## trigonal magnesium indium sulfide Mg₂In₂S₅ (P3̄m1)
r2SCAN meta-GGA results
unit cell volume: 205.3 Å³
number of formula units Z: 1
volume per atom: 22.81 Å³

## NaZnPSe4 (I-4)
r2SCAN+rVV10 results
unit cell volume: 377.6 Å³
number of formula units Z: 2

## trigonal indium gallium aluminum phosphide In₄GaAlP₆ (P3m1)
DFT (PBEsol) results
unit cell volume (Z = 1): 283.5 Å³

## rhombohedral KAsTe₂ (R3m)
PET-MAD-S 1.6+D3(BJ) (machine-learned potential) results
unit cell volume (hexagonal axes): 378.6 Å³
number of atoms in the cell: 12

## monoclinic BaAg(SeO₃)₂ (C2/c)
r2SCAN meta-GGA results
conventional cell volume: 708.4 Å³
number of atoms in the cell: 40

## LaPbAlHfO6 (F-43m)
DFT-LDA results
conventional cell volume: 475.6 Å³
number of formula units Z: 4
volume per atom: 11.89 Å³

## rhombohedral BaCdSeTe (R3m)
DFT (PBEsol) results
unit cell volume (hexagonal axes): 372.5 Å³
number of formula units Z: 3

## K2HgSi4O10 (P-1)
r2SCAN meta-GGA results
volume of the conventional unit cell (Z = 2): 509.3 Å³

## orthorhombic NaPbClF₂ (Cmcm)
r2SCAN meta-GGA results
cell volume V (Z = 4): 379.0 Å³
volume per atom: 18.95 Å³

## Ni4Al3Ge (Im-3m)
r2SCAN meta-GGA results
unit cell volume: 188.8 Å³
number of formula units Z: 2

## monoclinic zirconium titanium sulfide ZrTiS₆ (Pm)
PET-OMAD-S+D3(BJ) (machine-learned potential) results
unit cell volume: 143.2 Å³
number of atoms in the cell: 8

## rhombohedral In₂Al₃P₃As₂ (R3m)
PET-OMAD-S (machine-learned potential) results
volume of the conventional unit cell (hexagonal axes): 700.0 Å³
number of atoms in the cell: 30

## orthorhombic Mn₃Ni₅ intermetallic (Cmmm)
r2SCAN meta-GGA results
volume of the conventional unit cell (16 atoms): 183.8 Å³
volume per atom: 11.49 Å³

## Zr3TiO8 (C222)
DFT (PBEsol) results
conventional cell volume: 323.8 Å³
number of atoms in the cell: 24

## rhombohedral NaCa₁₅Y₃₁GeO₆₄ (R3m)
r2SCAN meta-GGA results
volume of the conventional unit cell (hexagonal axes): 5258 Å³
number of formula units Z: 3

## orthorhombic Ba₂Pd₂Pb intermetallic (Immm)
r2SCAN meta-GGA results
conventional cell volume (10 atoms): 288.2 Å³

## rhombohedral potassium thallium gallium fluoride K₂TlGa₃F₁₂ (R3̄m)
r2SCAN meta-GGA results
conventional cell volume (hexagonal axes): 828.9 Å³
number of atoms in the cell: 54

## orthorhombic lutetium osmium boride LuOsB₄ (Cmmm)
r2SCAN meta-GGA results
volume of the conventional unit cell (Z = 4): 237.4 Å³

## hexagonal Bi₃(TeO₆)(BO₃) (P6₃)
HSEsol results
cell volume V: 383.6 Å³
number of atoms in the cell: 28

## trigonal scandium tin nitride Sc₆Sn₂N (P3̄m1)
r2SCAN meta-GGA results
unit cell volume (Z = 1): 181.4 Å³

## HgZrF6 (P-31c)
DFT (PBEsol) results
unit-cell volume: 273.4 Å³
number of atoms in the cell: 16
volume per atom: 17.09 Å³

## orthorhombic barium silver aluminum sulfide BaAg₂AlS₄ (I222)
DFT (PBEsol) results
cell volume V: 351.6 Å³
number of formula units Z: 2

## tetragonal Nb₁₄VSn intermetallic (P4/mmm)
r2SCAN meta-GGA results
volume of the unit cell (16 atoms): 288.6 Å³

## monoclinic In₃AlGaSbAs₄ (Cm)
r2SCAN meta-GGA results
unit cell volume (20 atoms): 544.5 Å³

## Cd4AlPTe4 (P3)
r2SCAN+rVV10 results
unit cell volume (Z = 7): 2195 Å³

## Mo3S4 (P63/m)
r2SCAN meta-GGA results
unit-cell volume (Z = 2): 257.5 Å³
volume per atom: 18.39 Å³

## In5Sc3N8 (Cmm2)
PET-MAD-S 1.6 (machine-learned potential) results
unit cell volume: 487.3 Å³
number of formula units Z: 2

## rhombohedral CsBrCl₂ (R3̄m)
HSE06 hybrid DFT results
unit cell volume (hexagonal axes): 423.0 Å³
number of formula units Z: 3

## hexagonal Zr₂N₂Te (P6₃/mmc)
DFT (PBEsol) results
unit cell volume (Z = 2): 163.1 Å³

## Ge3Sn (P-4m2)
GFN1-xTB (tight binding) results
volume of the conventional unit cell: 104.3 Å³
number of formula units Z: 1
volume per atom: 26.07 Å³

## aluminum arsenide AlAs
DFT (PBE) results
unit cell volume: 188.3 Å³
number of atoms in the cell: 8

## tetragonal BaSr₂CaSb₂O (I4mm)
HSE06 hybrid DFT results
volume of the unit cell: 437.6 Å³
number of atoms in the cell: 14
volume per atom: 31.26 Å³